Calculated properties

Calculations on Hf2ZrN4 in Fd-3m with DFT (r2SCAN) yield a crystal density of 8.97 g cm⁻³, an E_hull (compound itself excluded from the hull) of 18 meV/atom and a cohesive energy of 7.20 eV per atom.

Calculations on beta-TaON in P21/c with r2SCAN+rVV10 yield a crystal density of 11.02 g cm⁻³, an E_hull (compound itself excluded from the hull) of -81 meV/atom and a cohesive energy of 7.57 eV per atom.

With DFT (r2SCAN), we obtain for CsSc2W6Si6N18 in C2/m a crystal density of 7.02 g cm⁻³, a cohesive energy of 6.31 eV per atom and a N(EF) of 0.23 per eV per atom.

Calculations on ZnGa3As3Te in R3m, #160 with r2SCAN+rVV10 yield a crystal density of 5.46 g cm⁻³ and a cohesive energy of 3.21 eV per atom.

Calculations on Nb4W in R-3m, #166 with DFT (r2SCAN) yield a crystal density of 10.54 g cm⁻³, an average nearest-neighbor distance of 2.804 Å, an a of 4.602 Å, a lattice parameter c of 14.31 Å and an average Nb-site bond length (14 nearest neighbors) of 3.022 Å.

With DFT (r2SCAN), we obtain for Tl2Ti2O5 in C2/m a crystal density of 6.66 g cm⁻³, an E_hull (compound itself excluded from the hull) of 38 meV/atom and a cohesive energy of 5.53 eV per atom.

With r2SCAN+U, we obtain for Ca3LaCr2Ti2O12 in Pm, #6 a crystal density of 4.83 g cm⁻³ and an E_hull (compound itself excluded from the hull) of 14 meV/atom.

Calculations on HfAsTe in Immm, #71 with r2SCAN+rVV10 yield a crystal density of 9.50 g cm⁻³, an E_hull (compound itself excluded from the hull) of 1 meV/atom, a cohesive energy of 5.01 eV per atom and a N(EF) of 0.11 per eV per atom.

With DFT (r2SCAN), we obtain for Zr12O13 in Amm2, #38 a crystal density of 6.88 g cm⁻³, an E_hull (compound itself excluded from the hull) of 30 meV/atom and a cohesive energy of 7.18 eV per atom.

With r2SCAN+rVV10, we obtain for aluminum magnesium yttrium oxynitride glass (Al0.51Mg0.29Y0.2O1.143N0.141) (remark: a learned potential made the glass) a volumetric mass density of 3.57 g cm⁻³.

Calculations on Y5AgBi3 in P63/mcm, #193 with DFT (r2SCAN) yield a crystal density of 7.96 g cm⁻³, an E_hull (compound itself excluded from the hull) of 59 meV/atom, a cohesive energy of 4.14 eV per atom and a N(EF) of 0.78 per eV per atom.

Calculations on LiBi3S5 in C2/m, #12 with r2SCAN+rVV10 yield a crystal density of 6.13 g cm⁻³, an E_hull (compound itself excluded from the hull) of -2 meV/atom and a cohesive energy of 3.38 eV per atom.